DFT results

r²SCAN gives Zr2TiAs2 (zirconium titanium arsenide) [P4/mbm, no. 127] an unscreened intraband plasma energy of 2.43 eV, a minimum Drude plasma frequency over polarization directions of 2.33 eV, a lowest plasmon energy ħω_pl of 18.98 eV, an absorptance averaged over the solar spectrum in the opaque limit of 46 %, a luminous transmittance of a 10 nm thick film of 29 % and a width of the hyperbolic region of 0.00 eV.